{"formula": "Tb2CBrCl", "sg": "P3m1", "xc": "r2SCAN+rVV10", "unit cell volume [Å³]": 114.5, "number of formula units Z": 1}
{"formula": "Pb2Zr7O16 (lead zirconium oxide)", "sg": "R-3", "xc": "MACE-MPA-0 (machine-learned potential)", "unit cell volume (hexagonal axes) [Å³]": 1000, "number of formula units Z": 3}
{"formula": "LuZnSn2 intermetallic", "sg": "P4/nmm", "xc": "SevenNet-0 (machine-learned potential)", "unit cell volume [Å³]": 183.8, "number of atoms in the cell": 8}
{"formula": "NaLuO2 (sodium lutetium oxide)", "sg": "R-3m", "xc": "DFT-r2SCAN", "unit cell volume (hexagonal axes, 12 atoms) [Å³]": 156.7, "volume per atom [Å³]": 13.06}
{"formula": "HgAs2 (mercury arsenide)", "sg": "P41212", "xc": "DFT-HSE06", "unit cell volume [Å³]": 657.4, "number of atoms in the cell": 24}
{"formula": "Sc4Te3Se", "sg": "C2/m", "xc": "PET-MAD-S 1.6 (machine-learned potential)", "unit cell volume (32 atoms) [Å³]": 775.4}
{"formula": "InGaP2 (indium gallium phosphide)", "sg": "P3m1", "xc": "OFR2", "unit cell volume (4 atoms) [Å³]": 90.63, "volume per atom [Å³]": 22.66}
{"formula": "IrGe (iridium germanide)", "sg": "Pnma", "xc": "BLYP", "unit cell volume [Å³]": 137.8, "number of formula units Z": 4, "volume per atom [Å³]": 17.23}
{"formula": "Sn3NbS5Se3", "sg": "P3m1", "xc": "rev-vdW-DF2", "unit cell volume (12 atoms) [Å³]": 270.7}
{"formula": "NaAuC2 (sodium gold carbide)", "sg": "P-6m2", "xc": "DFT (LDA)", "unit cell volume [Å³]": 78.92, "number of atoms in the cell": 4}
{"formula": "TaMo7N12 (tantalum molybdenum nitride)", "sg": "Cm", "xc": "DFT-r2SCAN", "unit cell volume (40 atoms) [Å³]": 440.0}
{"formula": "Li2Ti5Se8", "sg": "Cm", "xc": "DFT-r2SCAN", "unit cell volume [Å³]": 582.6, "number of formula units Z": 2}